According to r²SCAN+SOC, Sc2MoCr intermetallic (P4mm, tetragonal) has an orbital moments (spins along c, Cr) of -0.010 μB and an orbital moments (spins along a, Cr) of -0.015 μB.
At the r²SCAN+SOC level, the manganese gold selenide Mn2AuSe4 (Fd-3m, cubic) shows an orbital moments (spins along a, Au) of 0.051 μB, an orbital moments (spins along a, Mn) of 0.013 μB and an orbital moments (spins along a, Se) of 0.007 μB.
According to r²SCAN+SOC, silver chromium dioxide (P2/c, monoclinic) has an orbital moments (spins along [401], Cr) of -0.023 μB and an orbital moments (spins along [0.07 0 1], Cr) of -0.024 μB.
According to r²SCAN+SOC, Co3Al intermetallic (Cmcm, orthorhombic) has an orbital moments (spins along c, Al) of -0.002 μB and an orbital moments (spins along a, Al) of -0.001 μB.
According to r²SCAN+SOC, the tantalum chromium gallium carbide TaCrGaC (P-3m1, trigonal) has an orbital moments (spins along a, Cr) of -0.022 μB.
According to r²SCAN+SOC, the nickel vanadium sulfide NiV5S8 (F-43m, cubic) has an orbital moments (spins along a, Ni) of 0.054 μB.
At the r²SCAN+SOC level, the manganese iron nickel nitride Mn2FeNiN (P4/mmm, tetragonal) shows an orbital moments (spins along a, Ni) of 0.061 μB and an orbital moments (spins along a, N) of -0.002 μB.
At the r²SCAN+SOC level, Zr3FeAl3Sn2 (P-62m) shows an orbital moments (spins along c, Zr) of -0.003 μB and an orbital moments (spins along a, Zr) of 0.000 μB.
According to r²SCAN+SOC, FePd2Cu intermetallic (I4/mmm, tetragonal) has an orbital moments (spins along c, Cu) of 0.003 μB and an orbital moments (spins along a, Cu) of 0.002 μB.
At the r²SCAN+SOC level, MoFeNiIr intermetallic (I-4m2, tetragonal) shows an orbital moments (spins along c, Fe) of 0.057 μB, an orbital moments (spins along c, Ir) of 0.025 μB and an orbital moments (spins along a, Fe) of 0.066 μB.
At the r²SCAN+SOC level, MgFePdPt intermetallic (F-43m, cubic) shows an orbital moments (spins along a, Fe) of 0.021 μB, an orbital moments (spins along a, Pd) of 0.019 μB and an orbital moments (spins along a, Pt) of 0.067 μB.
At the r²SCAN+SOC level, cubic vanadium(III) nitride shows an orbital moments (spins along c, V) of -0.014 μB and an orbital moments (spins along a, V) of -0.023 μB.
According to r²SCAN+SOC, the cesium sodium manganese fluoride Cs2NaMnF6 (I4/mmm, tetragonal) has an orbital moments (spins along c, Mn) of -0.028 μB.
According to r²SCAN+SOC, the lutetium cobalt silicide LuCoSi (Pnma, orthorhombic) has an orbital moments (spins along c, Co) of 0.049 μB.
According to r²SCAN+SOC, Ti2TaPd9 intermetallic (P4/mmm, tetragonal) has an orbital moments (spins along c, Ti) of -0.002 μB and an orbital moments (spins along c, Ta) of -0.022 μB.
According to r²SCAN+SOC, SnVSbO6 (P-31c, trigonal) has an orbital moments (spins along c, V) of -0.024 μB and an orbital moments (spins along a, V) of -0.032 μB.
According to r²SCAN+SOC, V2Pt9Au intermetallic (P4/mmm, tetragonal) has an orbital moments (spins along c, V) of 0.072 μB and an orbital moments (spins along a, V) of 0.061 μB.
At the r²SCAN+SOC level, BaRh2 (Fd-3m) shows an orbital moments (spins along a, Rh) of 0.043 μB.
At the r²SCAN+SOC level, O3-NaVS2 (R-3m, rhombohedral) shows an orbital moments (spins along a, V) of -0.041 μB.
At the r²SCAN+SOC level, the scandium iron cobalt boride ScFeCoB2 (I-4m2, tetragonal) shows an orbital moments (spins along c, Sc) of 0.002 μB, an orbital moments (spins along c, Co) of 0.021 μB, an orbital moments (spins along a, Sc) of -0.003 μB, an orbital moments (spins along a, Fe) of 0.037 μB and an orbital moments (spins along a, Co) of 0.036 μB.
According to r²SCAN+SOC, Co8Cu (I4/mmm) has an orbital moments (spins along c, Cu) of 0.005 μB and an orbital moments (spins along a, Cu) of 0.002 μB.
According to r²SCAN+SOC, the magnesium chromium selenide MgCr4Se8 (F-43m, cubic) has an orbital moments (spins along a, Cr) of -0.013 μB.
At the r²SCAN+SOC level, V3RhIr2 intermetallic (P4/mmm, tetragonal) shows an orbital moments (spins along c, Rh) of 0.000 μB, an orbital moments (spins along a, Rh) of 0.007 μB and an orbital moments (spins along a, Ir) of 0.008 μB.
At the r²SCAN+SOC level, LaFeCo2 intermetallic (R-3m, rhombohedral) shows an orbital moments (spins along c, Fe) of 0.057 μB, an orbital moments (spins along c, Co) of 0.064 μB and an orbital moments (spins along a, Co) of 0.072 μB.
According to r²SCAN+SOC, VRh5Zn4 intermetallic (P4/mmm, tetragonal) has an orbital moments (spins along c, V) of 0.013 μB and an orbital moments (spins along a, V) of 0.006 μB.
At the r²SCAN+SOC level, TiTaMoCo intermetallic (F-43m, cubic) shows an orbital moments (spins along c, Co) of 0.058 μB, an orbital moments (spins along a, Mo) of -0.004 μB and an orbital moments (spins along a, Co) of 0.056 μB.
According to r²SCAN+SOC, VHBr4 (C2/c, monoclinic) has an orbital moments (spins along b, V) of -0.024 μB and an orbital moments (spins along [2 0 −1], V) of -0.023 μB.
According to r²SCAN+SOC, VCrNi14 intermetallic (P4/mmm, tetragonal) has an orbital moments (spins along c, V) of -0.013 μB and an orbital moments (spins along a, V) of -0.006 μB.
At the r²SCAN+SOC level, Rb2VCl6 (Immm) shows an orbital moments (spins along a, V) of -0.006 μB and an orbital moments (spins along c, V) of -0.030 μB.
At the r²SCAN+SOC level, the tungsten manganese silicide W2Mn3Si (P63/mmc, hexagonal) shows an orbital moments (spins along a, W) of -0.005 μB.
According to r²SCAN+SOC, V2CrCo intermetallic (P4/mmm, tetragonal) has an orbital moments (spins along c, V) of -0.005 μB, an orbital moments (spins along c, Co) of 0.028 μB, an orbital moments (spins along a, V) of -0.004 μB, an orbital moments (spins along a, Cr) of -0.005 μB and an orbital moments (spins along a, Co) of 0.031 μB.
At the r²SCAN+SOC level, Fe4Au intermetallic (I4/m, tetragonal) shows an orbital moments (spins along c, Au) of 0.068 μB and an orbital moments (spins along a, Au) of 0.061 μB.